DFT results

At the r²SCAN+rVV10 shifted to the HSE06 gap level, rhombohedral LiPaSb2S6 (R3) shows a calculated onset–gap separation (E_onset − E_gap) of 0.05 eV, a photon energy hν at the 10 per micron onset of direct absorption of 2.62 eV, a 589 nm absorption coefficient due to k-conserving transitions of 0.00 per μm and an ideal solar cell efficiency η (thickness L = 0.5 μm, direct absorption) of 14.9 %.